{"formula": "MnLi2Ge3O8", "sg": "R-3m", "xc": "r2SCAN+U", "nearest neighbours (Ge–O) [Å]": 1.89, "nearest neighbours (Li–O) [Å]": 1.92, "nearest neighbours (Mn–O) [Å]": 2.16}
{"formula": "LaVSn", "sg": "P4/nmm", "xc": "r²SCAN", "nearest neighbours (V–Sn) [Å]": 2.87, "nearest neighbours (La–V) [Å]": 3.26}
{"formula": "C5H3AgN6", "sg": "P2_1/c", "xc": "r2SCAN+rVV10", "nearest neighbours (C–H) [Å]": 1.08, "nearest neighbours (C–N) [Å]": 1.33, "nearest neighbours (N–N) [Å]": 1.33, "nearest neighbours (Ag–N) [Å]": 2.23}
{"formula": "NbMn3", "sg": "R-3m", "xc": "r²SCAN", "nearest neighbours (Mn–Mn) [Å]": 2.43, "nearest neighbours (Nb–Mn) [Å]": 2.84}